Calculated properties

Crystal & Symmetry & System & Functional & low-frequency dielectric constant \\
\hline
ordered Zn0.25Mg0.75S0.75Se0.25 & R3m & - & r²SCAN & 7.1 \\
Ag3CuF6 & P21/c & - & r²SCAN and HSE06 & 10.2 \\
CsMg4PAs2 & P4/mmm & under an applied pressure of 1.5 GPa & r²SCAN & 11.3 \\
Ni(NO3)2·2H2O & P21/c & - & r²SCAN+U+rVV10 and HSE06 & 4.9 \\
Dion–Jacobson layered perovskite CsLaNb2O7 & - & - & r²SCAN & 88.0 \\
ordered In0.75Al0.25As & P-43m & - & r²SCAN and r²SCAN+rVV10 & 13.6 \\
Ca2(SO3)2·H2O & Pbcn & - & r²SCAN & 7.0 \\
ordered CsK1.5Na0.5H2Br & Amm2 & - & r²SCAN+D4 & 5.2 \\
C3H5N5O3Zn & Cc & - & r²SCAN and r²SCAN+rVV10 & 5.2 \\
Mg2CdZnO4 & I-42m & +2.4% biaxial strain in the (001) plane, other dimensions held & r²SCAN & 8.0 \\
CsNaZnO2 & C2/c & - & r²SCAN+D3(BJ) & 10.5 \\
dirubidium selenate (Rb2SeO4) & Pnma & - & r²SCAN & 6.7 \\
half-Heusler CePdBi & - & - & r²SCAN+rVV10 and HSE06 & 19.3 \\
SrZn2F6 & C2/m & biaxially strained by +2.4% in the (001) plane & r²SCAN & 7.7 \\
BeMgZn2S4 & P-42m & biaxially strained by -1.5% in the (100) plane & r²SCAN & 7.8 \\
CoAs2O6 & P-31m & - & PBEsol+U & 11.5 \\
SrNi2F6 & P-31m & - & r²SCAN+U and HSE06 & 5.8 \\
RaSrS2 & R-3m & - & r²SCAN+D3(BJ) & 11.7 \\
Sr2OPo & P4/nmm & - & PBEsol & 14.4 \\
wurtzite-derived Mg2SbN3 & - & - & PBEsol & 9.7 \\
La4N2S3 & C2/c & +1.5% uniaxial strain parallel to [010] & PBEsol & 21.0 \\
apatite-type Sr5(PO4)3Br & - & - & r²SCAN & 9.8 \\
Ca2V2O7(O2) & C2/c & - & r²SCAN and HSE06 & 7.3 \\
CaMnO2 & R-3m & - & r²SCAN+U and HSE06 & 18.3 \\
cesium tetrafluoroaurate(III) (CsAuF4) & Immm & - & r²SCAN & 5.2 \\